Calculated properties

r2SCAN+U+rVV10 predicts that the cesium thallium manganese chloride CsTl2MnCl5 [#140] has a rms displacement at 298 K (Cs, c) of 0.186 Å, a rms displacement at 298 K (Cs, perpendicular to c) of 0.147 Å, a rms displacement at 298 K (Tl, c) of 0.160 Å, a rms displacement at 298 K (Tl, perpendicular to c) of 0.202 Å, a rms displacement at 298 K (Mn, c) of 0.129 Å and a rms displacement at 298 K (Mn, perpendicular to c) of 0.156 Å. r²SCAN predicts that the rubidium copper oxide Rb3CuO2 [#14] has a rms displacement at 298 K (O, a) of 0.155 Å, a rms displacement at 298 K (O, b) of 0.159 Å and a rms displacement at 298 K (O, c) of 0.180 Å. r²SCAN predicts that podlesnoite (BaCa2(CO3)2F2) has a rms displacement at 298 K (Ba, a) of 0.086 Å, a rms displacement at 298 K (Ba, b) of 0.094 Å, a rms displacement at 298 K (Ba, c) of 0.100 Å, a rms displacement at 298 K (Ca, a) of 0.082 Å, a rms displacement at 298 K (Ca, b) of 0.092 Å and a rms displacement at 298 K (Ca, c) of 0.083 Å. r²SCAN predicts that the gadolinium iron aluminum sulfide Gd3FeAlS7 [#173] has a rms displacement at 298 K (Gd, c) of 0.095 Å, a rms displacement at 298 K (Gd, perpendicular to c) of 0.095 Å, a rms displacement at 298 K (Fe, c) of 0.095 Å, a rms displacement at 298 K (Fe, perpendicular to c) of 0.118 Å, a rms displacement at 298 K (Al, c) of 0.079 Å and a rms displacement at 298 K (Al, perpendicular to c) of 0.094 Å. r²SCAN gives Gd2Si2O7 [C2/m] a rms displacement at 298 K (Gd, a) of 0.067 Å, a rms displacement at 298 K (Gd, b) of 0.070 Å, a rms displacement at 298 K (Gd, c) of 0.084 Å, a rms displacement at 298 K (Si, a) of 0.063 Å, a rms displacement at 298 K (Si, b) of 0.078 Å and a rms displacement at 298 K (Si, c) of 0.065 Å. r2SCAN+U predicts that PbMn(SO4)2 [P43212] has a rms displacement at 298 K (Pb, c) of 0.110 Å, a rms displacement at 298 K (Pb, perpendicular to c) of 0.115 Å, a rms displacement at 298 K (Mn, c) of 0.095 Å, a rms displacement at 298 K (Mn, perpendicular to c) of 0.101 Å, a rms displacement at 298 K (S, c) of 0.092 Å and a rms displacement at 298 K (S, perpendicular to c) of 0.091 Å. r2SCAN+rVV10 gives AuPClF3 [#62] a rms displacement at 298 K (Au, a) of 0.153 Å, a rms displacement at 298 K (Au, b) of 0.161 Å, a rms displacement at 298 K (Au, c) of 0.165 Å, a rms displacement at 298 K (P, a) of 0.150 Å, a rms displacement at 298 K (P, b) of 0.169 Å and a rms displacement at 298 K (P, c) of 0.151 Å. r2SCAN+rVV10 predicts that the lithium calcium bromide Li2CaBr4 [#12] has a rms displacement at 298 K (Br, a) of 0.168 Å, a rms displacement at 298 K (Br, b) of 0.159 Å and a rms displacement at 298 K (Br, c) of 0.175 Å. r²SCAN predicts that βII-lithium zinc silicate has a rms displacement at 298 K (Li, a) of 0.099 Å, a rms displacement at 298 K (Li, b) of 0.096 Å, a rms displacement at 298 K (Li, c) of 0.103 Å, a rms displacement at 298 K (Zn, a) of 0.075 Å, a rms displacement at 298 K (Zn, b) of 0.085 Å and a rms displacement at 298 K (Zn, c) of 0.083 Å. r2SCAN+rVV10 predicts that Ag2CdSnTe3S [#8] has a rms displacement at 298 K (Sn, a) of 0.129 Å, a rms displacement at 298 K (Sn, b) of 0.122 Å, a rms displacement at 298 K (Sn, c) of 0.129 Å, a rms displacement at 298 K (Te, a) of 0.164 Å, a rms displacement at 298 K (Te, b) of 0.141 Å and a rms displacement at 298 K (Te, c) of 0.152 Å. r²SCAN predicts that inverse spinel magnesium orthostannate [#74] has a rms displacement at 298 K (O, a) of 0.072 Å, a rms displacement at 298 K (O, b) of 0.069 Å and a rms displacement at 298 K (O, c) of 0.070 Å. r²SCAN gives the barium ruthenium oxide Ba4Ru3O10 [#64] a rms displacement at 298 K (Ba, a) of 0.085 Å, a rms displacement at 298 K (Ba, b) of 0.079 Å, a rms displacement at 298 K (Ba, c) of 0.104 Å, a rms displacement at 298 K (Ru, a) of 0.062 Å, a rms displacement at 298 K (Ru, b) of 0.065 Å and a rms displacement at 298 K (Ru, c) of 0.063 Å. r2SCAN+rVV10 predicts that the rubidium silver mercury chloride Rb2AgHg2Cl8 [#12] has a rms displacement at 298 K (Rb, a) of 0.149 Å, a rms displacement at 298 K (Rb, b) of 0.173 Å, a rms displacement at 298 K (Rb, c) of 0.160 Å, a rms displacement at 298 K (Ag, a) of 0.151 Å, a rms displacement at 298 K (Ag, b) of 0.130 Å and a rms displacement at 298 K (Ag, c) of 0.153 Å. r²SCAN predicts that ZnIrAsO6 [#163] has a rms displacement at 298 K (O, c) of 0.075 Å and a rms displacement at 298 K (O, perpendicular to c) of 0.072 Å. r2SCAN+rVV10 predicts that C8H20Cu3N2O14P4 [#2] has a rms displacement at 298 K (P, a) of 0.112 Å, a rms displacement at 298 K (P, b) of 0.077 Å, a rms displacement at 298 K (P, c) of 0.101 Å, a rms displacement at 298 K (O, a) of 0.139 Å, a rms displacement at 298 K (O, b) of 0.101 Å and a rms displacement at 298 K (O, c) of 0.120 Å. r²SCAN predicts that Ca2GaGeN [#11] has a rms displacement at 298 K (Ca, a) of 0.093 Å, a rms displacement at 298 K (Ca, b) of 0.098 Å, a rms displacement at 298 K (Ca, c) of 0.092 Å, a rms displacement at 298 K (Ga, a) of 0.081 Å, a rms displacement at 298 K (Ga, b) of 0.083 Å and a rms displacement at 298 K (Ga, c) of 0.108 Å. r2SCAN+rVV10 gives CuZn(OH)3Cl [#11] a rms displacement at 298 K (Cl, a) of 0.133 Å, a rms displacement at 298 K (Cl, b) of 0.135 Å and a rms displacement at 298 K (Cl, c) of 0.109 Å. r2SCAN+rVV10 predicts that tantalum trisulfide [#12] has a rms displacement at 298 K (Ta, a) of 0.082 Å, a rms displacement at 298 K (Ta, b) of 0.068 Å, a rms displacement at 298 K (Ta, c) of 0.075 Å, a rms displacement at 298 K (S, a) of 0.094 Å, a rms displacement at 298 K (S, b) of 0.081 Å and a rms displacement at 298 K (S, c) of 0.090 Å. r2SCAN+rVV10 predicts that La4N2Se3 [#15] has a rms displacement at 298 K (Se, a) of 0.091 Å, a rms displacement at 298 K (Se, b) of 0.090 Å and a rms displacement at 298 K (Se, c) of 0.109 Å. r²SCAN gives NaCu2O2 [Pnma] a rms displacement at 298 K (Na, a) of 0.094 Å, a rms displacement at 298 K (Na, b) of 0.093 Å, a rms displacement at 298 K (Na, c) of 0.114 Å, a rms displacement at 298 K (Cu, a) of 0.094 Å, a rms displacement at 298 K (Cu, b) of 0.087 Å and a rms displacement at 298 K (Cu, c) of 0.096 Å. r2SCAN+rVV10 predicts that plumboselite (Pb3O2(SeO3)) has a rms displacement at 298 K (O, a) of 0.122 Å, a rms displacement at 298 K (O, b) of 0.130 Å and a rms displacement at 298 K (O, c) of 0.129 Å. r²SCAN gives rubidium tetraperoxotantalate [#121] a rms displacement at 298 K (Rb, c) of 0.194 Å, a rms displacement at 298 K (Rb, perpendicular to c) of 0.135 Å, a rms displacement at 298 K (Ta, c) of 0.103 Å, a rms displacement at 298 K (Ta, perpendicular to c) of 0.097 Å, a rms displacement at 298 K (O, c) of 0.142 Å and a rms displacement at 298 K (O, perpendicular to c) of 0.140 Å. r²SCAN gives CaCu2O3 [Pmmn] a rms displacement at 298 K (O, a) of 0.085 Å, a rms displacement at 298 K (O, b) of 0.094 Å and a rms displacement at 298 K (O, c) of 0.123 Å. r²SCAN gives the yttrium palladium arsenide YPdAs [#62] a rms displacement at 298 K (Y, a) of 0.074 Å, a rms displacement at 298 K (Y, b) of 0.075 Å, a rms displacement at 298 K (Y, c) of 0.074 Å, a rms displacement at 298 K (Pd, a) of 0.119 Å, a rms displacement at 298 K (Pd, b) of 0.099 Å and a rms displacement at 298 K (Pd, c) of 0.088 Å. r²SCAN predicts that the Sr-Pd-Ga compound SrPdGa3 [#63] has a rms displacement at 298 K (Ga, a) of 0.093 Å, a rms displacement at 298 K (Ga, b) of 0.096 Å and a rms displacement at 298 K (Ga, c) of 0.095 Å. r2SCAN+rVV10 predicts that platinum diselenide [#166] has a rms displacement at 298 K (Pt, c) of 0.129 Å, a rms displacement at 298 K (Pt, perpendicular to c) of 0.070 Å, a rms displacement at 298 K (Se, c) of 0.128 Å and a rms displacement at 298 K (Se, perpendicular to c) of 0.086 Å. r²SCAN gives ScFeSi [Pnma] a rms displacement at 298 K (Sc, a) of 0.072 Å, a rms displacement at 298 K (Sc, b) of 0.073 Å, a rms displacement at 298 K (Sc, c) of 0.071 Å, a rms displacement at 298 K (Fe, a) of 0.071 Å, a rms displacement at 298 K (Fe, b) of 0.078 Å and a rms displacement at 298 K (Fe, c) of 0.069 Å. r2SCAN+U gives Ni2Ge3O8 [C2/m] a rms displacement at 298 K (Ni, a) of 0.066 Å, a rms displacement at 298 K (Ni, b) of 0.061 Å, a rms displacement at 298 K (Ni, c) of 0.072 Å, a rms displacement at 298 K (Ge, a) of 0.067 Å, a rms displacement at 298 K (Ge, b) of 0.053 Å and a rms displacement at 298 K (Ge, c) of 0.054 Å. r2SCAN+rVV10 predicts that Ba2PCl [R-3m] has a rms displacement at 298 K (Ba, c) of 0.114 Å, a rms displacement at 298 K (Ba, perpendicular to c) of 0.110 Å, a rms displacement at 298 K (P, c) of 0.128 Å, a rms displacement at 298 K (P, perpendicular to c) of 0.105 Å, a rms displacement at 298 K (Cl, c) of 0.132 Å and a rms displacement at 298 K (Cl, perpendicular to c) of 0.149 Å. r2SCAN+rVV10 gives ScPSe2S2 [#2] a rms displacement at 298 K (Sc, a) of 0.099 Å, a rms displacement at 298 K (Sc, b) of 0.108 Å, a rms displacement at 298 K (Sc, c) of 0.135 Å, a rms displacement at 298 K (P, a) of 0.097 Å, a rms displacement at 298 K (P, b) of 0.102 Å and a rms displacement at 298 K (P, c) of 0.130 Å. r²SCAN predicts that Cu2GeO3 [#9] has a rms displacement at 298 K (O, a) of 0.117 Å, a rms displacement at 298 K (O, b) of 0.124 Å and a rms displacement at 298 K (O, c) of 0.107 Å. r²SCAN gives the calcium zinc oxide Ca5ZnO6 [#12] a rms displacement at 298 K (Ca, a) of 0.073 Å, a rms displacement at 298 K (Ca, b) of 0.072 Å, a rms displacement at 298 K (Ca, c) of 0.073 Å, a rms displacement at 298 K (Zn, a) of 0.140 Å, a rms displacement at 298 K (Zn, b) of 0.160 Å and a rms displacement at 298 K (Zn, c) of 0.137 Å.